Simulation summary

r2SCAN+rVV10 run on RhCa6Sb2 (P-62m) finished: formation energy per atom = -0.8 eV per atom
optB88-vdW run on ZnAuRh2Ba4 (P-6m2) (remark: doubtful: it includes the strain energy of another functional's geometry) finished: formation energy per atom = -0.4 eV per atom
PET-OMat-S (machine-learned potential) run on NiSi2 (nickel disilicide) (P4/mmm) finished: formation energy per atom = -0.2 eV per atom; vs experimental value: NiSi2 (CaF2 type, Fm-3m): formation enthalpy -0.299 eV/atom
HSE06+D3(BJ) run on VTiS2Se2 (P-3m1) (remark: doubtful: it includes the strain energy of another functional's geometry) finished: formation energy per atom = -1.2 eV per atom
r2SCAN+rVV10 run on VRb2PoSe2 (C2/m) finished: formation energy per atom = -1.0 eV per atom
r2SCAN meta-GGA run on BaCsSb (P4/nmm) finished: formation energy per atom = -1.0 eV per atom
r2SCAN meta-GGA run on Sn5Ir3Ba2 (Ibam) finished: formation energy per atom = -0.5 eV per atom
r2SCAN meta-GGA run on Rh2CaB2 (Fddd) finished: formation energy per atom = -0.7 eV per atom